Calculated properties

Q: What does HSE give for Fd-3m Ge(110) on F-43m InP(110)?
A: The valence offset (film less substrate) is 0.83 eV.
Measurements on the interface of Ge with InP find a valence band offset of 0.64 eV (in size, (110) face, amorphous Ge overlayer, photoemission).

Q: What does r2SCAN+rVV10 with HSE06 band edges give for the RbHoS2(10-14)/BaSnO3(110) heterointerface (remark: 4f levels left out)?
A: The valence offset (film less substrate) is 2.29 eV and the conduction offset (film less substrate) is 2.86 eV.

Task: estimate the HSE result for the InP(100)/MgGeAs2(001) heterointerface (remark: not checked against measurements).
Answer: valence offset (film less substrate) -0.23 eV and conduction offset (film less substrate) -0.37 eV

Task: estimate the r2SCAN+rVV10 with HSE06 band edges result for the Na2S(110)/CuGaSe2(110) heterointerface.
Answer: valence offset (film less substrate) -1.46 eV and conduction offset (film less substrate) 0.767 eV

Q: What does r2SCAN+rVV10 with HSE06 band edges give for R-3m KLaO2(10-14) on Cm AlGa3N4(010) [wurtzite (11-20)]?
A: The valence offset (film less substrate) is -1.64 eV and the conduction offset (film less substrate) is -0.24 eV.

Q: What does r2SCAN+rVV10 with HSE06 band edges give for the Ca2Si(011)/ZrS3(001) heterointerface?
A: The valence offset (film less substrate) is 1.52 eV and the conduction offset (film less substrate) is 0.24 eV.

Q: What does r2SCAN+rVV10 with HSE06 band edges give for Fm-3m Ba2MgWO6(111) on Pnma K2SO4(100)?
A: The valence offset (film less substrate) is 1.83 eV and the conduction offset (film less substrate) is -1.46 eV.

Q: What does r2SCAN+rVV10 with HSE06 band edges give for the SnF4(001)/cubic CsPbBr3(100) heterointerface?
A: The valence offset (film less substrate) is -5.77 eV and the conduction offset (film less substrate) is -1.25 eV.

Task: estimate the r2SCAN+rVV10 with HSE06 band edges result for the Sr2GeSe4(100)/HoNiSb(110) heterointerface (remark: 4f levels left out).
Answer: valence offset (film less substrate) -1.90 eV and conduction offset (film less substrate) 0.32 eV

Q: What does r2SCAN+rVV10 with HSE06 band edges give for the GeSe(001)/GaP(110) heterointerface?
A: The valence offset (film less substrate) is 0.286 eV and the conduction offset (film less substrate) is -0.595 eV.

Q: What does r2SCAN+rVV10 with HSE06 band edges give for the Ge2As2Te5(0001)/InP(111)B heterointerface?
A: The valence offset (film less substrate) is -0.0378 eV and the conduction offset (film less substrate) is -0.968 eV.

Q: What does r2SCAN+rVV10 with HSE06 band edges give for the AlInP2(100) [zincblende (110)]/AlGa3N4(010) [wurtzite (11-20)] heterointerface?
A: The valence offset (film less substrate) is 1.36 eV and the conduction offset (film less substrate) is -0.18 eV.

Q: What does r2SCAN+rVV10 with HSE06 band edges give for the Sr2GeSe4(010)/Sr3GeO(100) heterointerface?
A: The valence offset (film less substrate) is -2.56 eV and the conduction offset (film less substrate) is -0.59 eV.

Q: What does r2SCAN+rVV10 with HSE06 band edges give for Cmc21 Cs2Se3(010) on Fd-3m Ge(100), fit 2?
A: The valence offset (film less substrate) is -0.671 eV and the conduction offset (film less substrate) is 0.297 eV.

Task: estimate the HSE result for the SiGe(110)/MgGeP2(110) heterointerface (remark: not checked against measurements).
Answer: valence offset (film less substrate) 1.24 eV

Q: What does r2SCAN+rVV10 with HSE06 band edges give for P-3m1 MgI2(0001) on P-3m1 MgCl2(0001)?
A: The valence offset (film less substrate) is 2.26 eV and the conduction offset (film less substrate) is -0.603 eV.